| formula | space group | theory | result |
|---|---|---|---|
| Ba2 Mo1 Nb1 O6 | Fm$\bar{3}$m | r2SCAN meta-GGA | density 6.76 g/cm³ |
| Ac2 Mg3 N4 | P$\bar{3}$m1 | r2SCAN meta-GGA | density 6.40 g/cm³; energy above competing phases 216 meV/atom; cohesive energy 4.35 eV/atom |